According to DFT (r2SCAN), Sr2Cu2Zn3 (C2/m) has a R(450 nm) of 52 %, a R(550 nm) of 56 %, a R(633 nm) of 63 % and a R(650 nm) of 65 %. At the r²SCAN+U level, CoBO₃ (No. 167) shows a shear modulus of 162 GPa, a modulus of elasticity of 397 GPa, a Poisson coefficient of 0.23, a mass density of 4.99 g/cm³, a bulk modulus B of 234 GPa and a universal elastic anisotropy index of 0.51. According to DFT (r2SCAN), Cu3GeSeS3 (Cm) has a second-order elastic constant C11 of 135 GPa, a second-order elastic constant C12 of 44.5 GPa, a second-order elastic constant C13 of 69.4 GPa, a second-order elastic constant C22 of 129 GPa, a second-order elastic constant C23 of 71.2 GPa and a second-order elastic constant C33 of 111 GPa. At the AFQMC level, BaMg₃SnN₄ (barium magnesium tin nitride) (No. 8) shows a cohesive energy Ec of 4.014 eV per atom.